Simulation summary

When orthorhombic La3Au5Zn6 (space group Immm, #71) is calculated with r²SCAN, the Zn 3d PDOS per atom integrated over occupied states is 10 and the occupied Zn 3d band center relative to the Fermi level is -7.50 eV.